Simulation summary

Task: estimate the DFT (LDA) result for AlGa2P2As in I-4m2, tetragonal.
Answer: harmonic mean of the directional hole effective masses 0.216 m0, Voigt–Reuss–Hill shear modulus 48.11 GPa, polycrystalline Young's modulus (Hill) 121.7 GPa, C11 160.5 GPa and C12 35.36 GPa

Task: estimate the DFT-PBE result for 2H-AlP.
Answer: harmonic mean of the directional hole effective masses 0.434 m0